Task: estimate the r²SCAN+rVV10 result for BiTeSe4 (space group P2/m).
Answer: EFG Vzz (Bi) 6.64 ×10²¹ V/m², quadrupole asymmetry parameter for bismuth 0.85, absolute value of eQV_zz/h at the bismuth nucleus 67.8 MHz, highest ν_NQR(Bi) 10.6 MHz, EFG Vzz (Te) -3.60 ×10²¹ V/m² and quadrupole asymmetry parameter for tellurium 0.76

Task: estimate the r²SCAN result for AgScGeS3 (space group Cmcm).
Answer: B/G 1.98, longitudinal acoustic velocity 4.35 km s⁻¹, transverse sound velocity 2.39 km s⁻¹, average elastic wave velocity vm 2.67 km s⁻¹, Debye characteristic temperature 287 K and minimum lattice thermal conductivity κ_min 0.67 W/(m K)

Q: What does r²SCAN give for Hf6InSn (space group P4/mmm)?
A: The PDOS(EF) of hafnium 5d orbitals per eV per atom of Hf is 0.67, the PDOS(EF) of indium 5s orbitals per eV per atom of In is 0.017, the PDOS(EF) of indium 5p orbitals per eV per atom of In is 0.44, the PDOS(EF) of tin 5s orbitals per eV per atom of Sn is 0.014 and the PDOS(EF) of tin 5p orbitals per eV per atom of Sn is 0.39.

Task: estimate the HSE06 result for CaAcPTe (space group R3m).
Answer: calculated E_gap 1.58 eV